{"compound": "BaLa₃Ni₂O₈ (barium lanthanum nickel oxide)", "space_group": "Amm2", "method": "r2SCAN+U and PBEsol+U", "remark": "has imaginary modes", "electronic contribution to the dielectric constant": 10.5, "real part of the refractive index": 3.23, "birefringence Δn": 1.204, "sub-gap reflectivity R": 0.278, "electronic polarizability volume [Å³ per formula unit]": 34.6, "maximum polar LO phonon wavenumber [cm^-1]": 655}
{"compound": "CuZn11Mo12O48", "space_group": "P1", "method": "r2SCAN", "V/N [Å^3/atom]": 14.3}
{"compound": "orthorhombic barium titanium oxide", "system": "Nb_Ti defect", "method": "HSE06", "remark": "further charges may be stable; By its imaginary polar vibration the perfect crystal would distort at 0 K, and these numbers are for the undistorted form", "luminescence band width at 300 K for capture of a hole by the defect with charge 0 [eV]": 0.64}
{"compound": "epsilon-lithium vanadium oxyphosphate", "method": "r2SCAN+U", "effective mass of electrons [m0]": 3.10}
{"compound": "HgSnSe (mercury tin selenide)", "space_group": "P3m1", "method": "HSE06 + spin-orbit coupling", "undoped electrical conductivity over relaxation time along the a axis at 300 K [×10¹⁸ per Ω m s]": 43, "undoped electrical conductivity over relaxation time along the a axis at 600 K [×10¹⁸ per Ω m s]": 49, "undoped electrical conductivity over relaxation time along the a axis at 900 K [×10¹⁸ per Ω m s]": 58, "intrinsic σ/τ along c at 300 K [×10¹⁸ per Ω m s]": 55, "intrinsic σ/τ along c at 600 K [×10¹⁸ per Ω m s]": 63, "intrinsic σ/τ along c at 900 K [×10¹⁸ per Ω m s]": 75}
{"compound": "PbCdInBr₅ (lead cadmium indium bromide)", "space_group": "C2/c", "method": "r2SCAN+rVV10", "ΔEf [eV/atom]": -0.89}
{"compound": "LaAsS", "space_group": "Pnma", "system": "electrons", "method": "HSE06 + spin-orbit coupling", "(S²σ/τ)_max at T = 600 K subject to abs(S) ≥ 100 μV/K [×10¹⁰ W/(m K² s)]": 17, "(S²σ/τ)_max at T = 900 K subject to abs(S) ≥ 100 μV/K [×10¹⁰ W/(m K² s)]": 32}
{"compound": "Pa-3 PdSb2(100) on Pnnm FeSe2(010)", "method": "r2SCAN+rVV10", "shortest nearest-neighbor distance across the interface [Å]": 2.53, "interfacial dipole shift [eV]": -0.38}
{"compound": "Rb2Hg(CN)4", "space_group": "Fd-3m", "method": "r2SCAN+rVV10", "EFG asymmetry (C)": 0.00, "Vzz at the N nucleus [×10²¹ V/m²]": -8.57, "EFG asymmetry (N)": 0.00, "N quadrupolar coupling constant CQ (absolute value) [MHz]": 4.24, "maximum nitrogen nuclear quadrupole resonance (NQR) frequency [MHz]": 3.18}
{"compound": "α-vanadia", "system": "vanadium interstitial", "method": "r2SCAN+rVV10 with HSE06 band edges", "remark": "further charges may be stable", "trap level Et − Ev (5+/4+) [eV]": 0.86, "trap depth Ec − Et (5+/4+) [eV]": 2.40, "trap level Et − Ev (4+/3+) [eV]": 1.36, "trap depth Ec − Et (4+/3+) [eV]": 1.90}
{"compound": "C-type yttrium(III) oxide", "system": "Hᵢ-Hf_Y", "method": "HSE06", "metastable trap level Et − Ev (2+/+) [eV]": 4.86, "metastable trap depth Ec − Et (2+/+) [eV]": 0.79, "metastable trap level Et − Ev (+/0) [eV]": 1.48, "metastable trap depth Ec − Et (+/0) [eV]": 4.18}
{"compound": "Cs₂ZnBr₄ (cesium tetrabromozincate)", "space_group": "Pnma", "method": "r2SCAN+rVV10", "theoretical smallest valence-to-conduction band separation at the same k-point [eV]": 4.49}